First-principles data

C24H22N4O8S2 in #2 by r2SCAN+rVV10 => energy above the convex hull 230 meV atom⁻¹, atomization energy per atom 5.01 eV atom⁻¹, mass density 1.62 g/cm³
CaSbAsO6 in #163 by r²SCAN => energy above the convex hull 15 meV atom⁻¹, atomization energy per atom 4.71 eV atom⁻¹, mass density 4.94 g/cm³, DFT+SOC formation energy -1.983 eV atom⁻¹
Tl2CeNpO6 in #225 by r²SCAN => energy above the convex hull 56 meV atom⁻¹, atomization energy per atom 5.50 eV atom⁻¹, mass density 9.01 g/cm³, DFT+SOC formation energy -2.544 eV atom⁻¹
CsSmP4O12 in P21/c by r²SCAN (remark: 4f levels left out) => energy above the convex hull 0.0 meV atom⁻¹, mass density 3.95 g/cm³
Ca2V(PO4)(P2O7) in #14 by r2SCAN+U => energy above the convex hull 0.0 meV atom⁻¹, mass density 3.32 g/cm³
C9H6Cl4N4O2 in #2 by r2SCAN+rVV10 => energy above the convex hull 193 meV atom⁻¹, atomization energy per atom 4.81 eV atom⁻¹, mass density 1.92 g/cm³
CsRb2Au3Sb2 in #166 by r2SCAN+rVV10 => energy above the convex hull 0.0 meV atom⁻¹, atomization energy per atom 2.97 eV atom⁻¹, mass density 7.14 g/cm³, DFT+SOC formation energy -0.527 eV atom⁻¹
K3Bi3TiS8 in #166 by r2SCAN+rVV10 => energy above the convex hull 24 meV atom⁻¹, atomization energy per atom 3.70 eV atom⁻¹, mass density 4.29 g/cm³, DFT+SOC formation energy -0.970 eV atom⁻¹